Task: estimate the PBE-D4 result for Be-based ZIF with Cl at ring position 2 and N at ring positions 4 and 5.
Answer: elastic stiffness under uniform volumetric strain 16.6 GPa, refractive index n 1.362 and static permittivity 2.08